Simulation summary

| compound | space group | system | method | surface energy σ [J/m²] |
|---|---|---|---|---|
| barium metasilicate (BaSiO3) | C2/c | (1 1 -1) slab, terminated by O (out of SiO), with O, Si (out of SiO) and O beneath | r²SCAN | 0.63 |